Computed values

Within r²SCAN+rVV10, monoclinic CdRu15C64O64 (C2/m, #12) is found to have a volume of the conventional unit cell of 4441 Å³ and a number of atoms in the cell of 288.
tetragonal ScTiZn4Al2 (P4/mmm, #123) was studied in GGA-PBEsol, where its unit cell volume (8 atoms) equals 122.0 Å³ and its volume per atom equals 15.25 Å³.